Simulation summary

PBEsol run on BiLi2RbCl6(11-20) surface (R-3), 13.1 Å thick film (remark: doubtful: the cells may differ in a second way, such as a distortion that only some of them made, so their differences needn't come from the stated change) finished: distance between the film's outermost nuclei = 11.13 Å